Simulation summary

Compound	Space group	Case	Method	Enthalpy of formation [eV/atom]
TiV₃	No. 129	nonmagnetic calculation	r2SCAN meta-GGA	0.0
ilmenite MgSnO₃	-	-	r2SCAN meta-GGA	-2.3
BiCu₂Br₆	No. 2	-	r²SCAN+U+rVV10	-0.6
Ti₃VRu₈Ge₃Si	No. 221	-	r2SCAN meta-GGA	-0.7